{"compound": "Ta3V", "space_group": "Cmcm", "method": "r2SCAN meta-GGA", "total DOS at the Fermi energy calculated with SOC [per eV per atom]": 1.03, "cohesion energy calculated with SO coupling [eV atom⁻¹]": 6.78}